Task: estimate the r²SCAN result for the Rh-Pd-Al compound Rh₂PdAl₈ (space group P1̄, no. 2).
Answer: unit cell volume (Z = 1) 166.0 Å³

Task: estimate the PET-OMAD-S (machine-learned potential) result for CuPt-ordered Ga₂AsSb.
Answer: cell volume (hexagonal axes) 306.9 Å³ and number of formula units Z 3

Task: estimate the GGA-PBEsol result for SrNi2Ge (space group P63/mmc).
Answer: volume of the unit cell 149.2 Å³, number of atoms in the cell 8 and volume per atom 18.65 Å³

Task: estimate the rigid-ion Morse (force field) result for ZrGe2SiO8 (space group Cmm2).
Answer: cell volume 238.9 Å³ and number of formula units Z 2

Task: estimate the r²SCAN result for the Dy-Rh-In compound DyRhIn₅ (space group P4/mmm, no. 123).
Answer: cell volume 158.8 Å³ and number of formula units Z 1

Q: What does r²SCAN give for the Cu-Au-Zn compound Cu₃Au₃Zn (space group P6₃/m, no. 176)?
A: The unit cell volume is 202.7 Å³ and the number of atoms in the cell is 14.

Q: What does PET-OMAD-S (machine-learned potential) give for divanadium nitride (space group P4₂/mnm, no. 136)?
A: The unit cell volume is 61.94 Å³, the number of atoms in the cell is 6 and the volume per atom is 10.32 Å³.

Q: What does SCAN+rVV10 give for C₄H₆S (space group C2/c, no. 15)?
A: The cell volume V (132 atoms) is 1320 Å³ and the volume per atom is 10.00 Å³.

Q: What does HSE06+D3 give for galena (lead(II) sulfide) (space group Fm3̄m, no. 225)?
A: The volume of the conventional unit cell is 202.2 Å³ and the number of atoms in the cell is 8.

Q: What does AM05 give for zirconium mercury telluride (ZrHgTe₂) (space group R3̄m, no. 166) (remark: doubtful: it relaxed to a cell whose proportions differ from the given one's by over 8%)?
A: The unit cell volume (hexagonal axes) is 336.5 Å³, the number of formula units Z is 3 and the volume per atom is 28.04 Å³.

Task: estimate the MACE-MPA-0 (machine-learned potential) result for yttrium scandium sulfide (YScS₂) (space group Cm, no. 8).
Answer: cell volume (8 atoms) 159.6 Å³ and volume per atom 19.95 Å³

Q: What does r²SCAN give for iron silicide (FeSi₃) (space group P4/nmm, no. 129)?
A: The volume of the conventional unit cell (Z = 2) is 109.5 Å³.